Computed values

| Crystal | Functional | Computed first layer's gap [eV] | Computed second layer's gap [eV] |
|---|---|---|---|
| In0.3125Al0.4375Ga0.25N/InxAl1−xN (x = 0.3125) heterojunction on a (10−10) Mg0.25Zn0.75O substrate | HSE06 + SOC | 2.857 | 2.994 |